DFT results

When HfSi$_2$O$_6$ (C2/c, monoclinic) is calculated with the RPA on formation and cohesion (on r2SCAN's orbitals), the formation energy by the RPA is -3.26 eV per atom and the cohesive energy by the RPA is 6.60 eV per atom.